Computed values

Within r²SCAN, Ca2PdF6 [P4_2/mnm] is found to have a mean Pd spin magnetic moment including the spin polarization it induces of 2 Bohr magnetons. Within r²SCAN, ZrTa2N [P4/nmm] is found to have a resistivity–mean free path product along the worst axis of 14.4 ×10⁻¹⁶ Ω m².